DFT results

## I-copper(I) tetrathiomolybdate
r2SCAN+rVV10 results
volume of the unit cell (14 atoms): 290.5 Å³

## trigonal Zr$_2$TiSnS$_8$ (#164)
r2SCAN+rVV10 results
unit cell volume (Z = 1): 264.0 Å³

## tetragonal CaCuCN (#129)
PBEsol results
volume of the conventional unit cell: 90.16 Å³
number of formula units Z: 2
volume per atom: 11.27 Å³

## tetragonal MoCuCo$_2$ (#123)
PBE results
unit-cell volume (Z = 1): 48.09 Å³
volume per atom: 12.02 Å³